DFT results

orthorhombic ZnY2B2 (Cmmm)
functional: r2SCAN
hull distance: 62 meV per atom
cohesive energy (E<sub>coh</sub>): 4.89 eV/atom
N(E<sub>F</sub>): 0.57 per eV per atom
unenhanced Sommerfeld coefficient γ: 6.75 mJ/(mol K²)
ρ: 5.30 g cm⁻³